CdIn$_{2}$SnAs$_{3}$P [Cc] by DFT-HSE06 (remark: doubtful: it includes the strain energy of another functional's geometry) → energy relative to the Cm order with 67% unlike pairs 16.99 meV/atom